DFT results

Q: What does DFT (r2SCAN) give for rhombohedral MgY₃B₅ (No. 166)?
A: The density is 4.39 g/cm3, the E_hull (compound itself excluded from the hull) is 28 meV/atom, the crystal binding energy relative to isolated atoms is 5.52 eV atom⁻¹ and the electronic density of states at the Fermi level N(E_F) is 0.43 per eV per atom.

Task: estimate the DFT (r2SCAN) result for monoclinic Fe₂CuKO₄ (No. 12).
Answer: density 3.63 g/cm3 and crystal binding energy relative to isolated atoms 4.67 eV atom⁻¹

Q: What does DFT (PBEsol) give for W2Nb (P-3m1)?
A: The density is 15.76 g/cm3, the average nearest-neighbor distance is 2.756 Å, the cell parameter a is 4.508 Å, the unit cell dimension c is 2.758 Å and the average Nb-site bond length (8 nearest neighbors) is 2.762 Å.

Task: estimate the DFT (r2SCAN) result for orthorhombic Ti₂O (No. 60).
Answer: density 5.13 g/cm3, E_hull (compound itself excluded from the hull) -34 meV/atom, crystal binding energy relative to isolated atoms 6.06 eV atom⁻¹ and electronic density of states at the Fermi level N(E_F) 0.33 per eV per atom
In the lab, Ti2O (hexagonal, P-3m1) shows a density of 5 g/cm³ (X-ray density).

Q: What does DFT (r2SCAN) give for monoclinic PtNaAs (No. 14)?
A: The density is 7.80 g/cm3, the E_hull (compound itself excluded from the hull) is 24 meV/atom, the crystal binding energy relative to isolated atoms is 3.80 eV atom⁻¹ and the electronic density of states at the Fermi level N(E_F) is 0.108 per eV per atom.

Task: estimate the r2SCAN+U result for orthorhombic CoNiLiO₄ (No. 74).
Answer: density 4.99 g/cm3 and E_hull (compound itself excluded from the hull) -24 meV/atom

Task: estimate the r2SCAN+U result for K2LiCrF6 (Fm-3m).
Answer: density 3.33 g/cm3 and E_hull (compound itself excluded from the hull) -51 meV/atom

Q: What does DFT (r2SCAN) give for Mn7Ni2Sb8 (Cm)?
A: The density is 7.14 g/cm3, the E_hull (compound itself excluded from the hull) is 92 meV/atom, the crystal binding energy relative to isolated atoms is 3.25 eV atom⁻¹ and the electronic density of states at the Fermi level N(E_F) is 0.55 per eV per atom.

Q: What does DFT (PBE) give for rutile GeO₂?
A: The density is 5.94 g/cm3, the E_hull (compound itself excluded from the hull) is 10 meV/atom and the crystal binding energy relative to isolated atoms is 4.91 eV atom⁻¹.
In experiments on it, the density is 6.239 g/cm³ (tetragonal, 298 K) and the cohesive energy is 340.9 kcal/mol (rutile).

Task: estimate the DFT (PBE) result for orthorhombic Nb₇B₄C₄ (No. 71).
Answer: density 7.48 g/cm3, E_hull (compound itself excluded from the hull) -3 meV/atom, crystal binding energy relative to isolated atoms 7.71 eV atom⁻¹ and electronic density of states at the Fermi level N(E_F) 0.21 per eV per atom

Q: What does DFT (r2SCAN) give for rhombohedral PaY₂NH₄ (No. 160)?
A: The density is 7.15 g/cm3, the E_hull (compound itself excluded from the hull) is 85 meV/atom, the crystal binding energy relative to isolated atoms is 4.55 eV atom⁻¹ and the electronic density of states at the Fermi level N(E_F) is 0.37 per eV per atom.

Task: estimate the r2SCAN+rVV10 result for monoclinic MgTlPS₄ (No. 12).
Answer: density 3.93 g/cm3, E_hull (compound itself excluded from the hull) 23 meV/atom and crystal binding energy relative to isolated atoms 3.63 eV atom⁻¹